DFT (r2SCAN) predicts that B4 Ce1 Cr1 (Pbam) has a cell volume of 246.2 Å³ and a number of formula units Z of 4.
r2SCAN+rVV10 predicts that F30 O6 W7 (R-3) has a unit-cell volume (hexagonal axes) of 1718 Å³, a number of atoms in the cell of 129 and a volume per atom of 13.32 Å³.
DFT (r2SCAN) gives B2 Cr1 W1 (Amm2) a unit cell volume (Z = 2) of 76.24 Å³.
DFT (r2SCAN) gives Ag24 F8 S7 Te1 (R3) a cell volume (hexagonal axes) of 2171 Å³ and a number of atoms in the cell of 120.
r2SCAN+U predicts that Co1 Ga2 O6 Pt1 (C2/c) has a cell volume V of 443.2 Å³ and a number of formula units Z of 4.
DFT (PBEsol) gives S1 Se1 Sr4 Te2 (Cmmm) a cell volume V of 517.8 Å³, a number of formula units Z of 2 and a volume per atom of 32.36 Å³.
DFT (r2SCAN) predicts that C5 N10 Rb1 Y3 (P2₁/m) has a volume of the conventional unit cell (Z = 2) of 518.7 Å³.
hybrid DFT (HSE06) gives Ga1 Hf1 Sb1 (P4/nmm) a volume of the unit cell (6 atoms) of 127.3 Å³ and a volume per atom of 21.21 Å³.
PBE+D3(BJ) gives Nb1 S3 Se5 W3 (Pm) a conventional cell volume (Z = 1) of 230.8 Å³.
DFT (r2SCAN) predicts that Ag1 Bi1 S2 (R-3m) has a cell volume V (hexagonal axes, Z = 3) of 267.0 Å³ and a volume per atom of 22.25 Å³.
DFT (r2SCAN) gives HfNbRuZn (I4/mmm) a unit cell volume of 265.8 Å³ and a number of atoms in the cell of 16.
r2SCAN+rVV10 predicts that AgHg2 (I4/mcm) has a volume of the conventional unit cell (Z = 4) of 260.8 Å³ and a volume per atom of 21.73 Å³.
DFT (PBE) gives PdCo4Si10 (I4/mmm) a unit-cell volume (Z = 2) of 402.9 Å³.
DFT (PBEsol) predicts that C2 Sn1 Ti1 (R-3m) has a cell volume V (hexagonal axes, Z = 3) of 139.1 Å³.
r2SCAN+rVV10 predicts that As1 N1 (C2/m) has a unit-cell volume (Z = 4) of 185.8 Å³.
r2SCAN+rVV10 predicts that Ba1 F8 Ga2 (P4/mmm) has a volume of the unit cell (Z = 1) of 174.6 Å³ and a volume per atom of 15.87 Å³.
hybrid DFT (HSE06) gives Ac1 Bi1 K2 Se4 (P2/m) a volume of the unit cell of 261.2 Å³ and a number of formula units Z of 1.
DFT (PBEsol) gives Ga1 La5 Te4 (I4/m) a conventional cell volume of 644.2 Å³ and a number of formula units Z of 2.
r2SCAN+SOC gives Al2 Ge1 N4 Zn1 (I-42m) a unit-cell volume of 173.7 Å³, a number of formula units Z of 2 and a volume per atom of 10.85 Å³.
r2SCAN+rVV10 predicts that Bi1 F1 Se2 Sr1 (P2₁/m) has a unit-cell volume (10 atoms) of 249.6 Å³.
r2SCAN+U predicts that B4 Ce1 O12 V3 (R32) has a unit cell volume (hexagonal axes, Z = 3) of 615.6 Å³ and a volume per atom of 10.26 Å³.
DFT (r2SCAN) predicts that C14 ScRu₂ has a cell volume V (12 atoms) of 193.7 Å³ and a volume per atom of 16.14 Å³.
PET-OMAD-S (machine-learned potential) predicts that ZnGeCSe (R3m) has a conventional cell volume (hexagonal axes, Z = 3) of 195.2 Å³.
B3LYP gives Hg3 K2 S8 Sn2 (Aea2) a conventional cell volume of 1887 Å³ and a number of atoms in the cell of 60.
r2SCAN+D4 predicts that wurtzite MgO (P63mc) has a unit cell volume (Z = 2) of 46.79 Å³ and a volume per atom of 11.70 Å³.
PW91 gives 3C-SiC (F-43m) a volume of the conventional unit cell of 85.40 Å³ and a number of formula units Z of 4.
DFT (LDA) gives Fe1 N2 Sn1 (P3m1) a unit cell volume (4 atoms) of 49.91 Å³ and a volume per atom of 12.48 Å³.
DFT (PBEsol) predicts that YZr3 (P-6m2) has a unit cell volume of 96.39 Å³ and a number of atoms in the cell of 4.
DFT (r2SCAN) gives Ca2FeTaO6 (P21/m) a unit cell volume of 234.2 Å³ and a number of formula units Z of 2.
DFT (r2SCAN) gives Ge6 Se5 (C2/m) a cell volume V (Z = 2) of 499.2 Å³.
DFT (r2SCAN) predicts that Ge2 Pd1 Y3 Zn3 (P-62m) has a unit cell volume of 176.1 Å³, a number of formula units Z of 1 and a volume per atom of 19.57 Å³.
DFT (PBEsol) gives As2 Ba1 Mg1 O1 Sr2 (I4mm) a cell volume (Z = 2) of 364.0 Å³.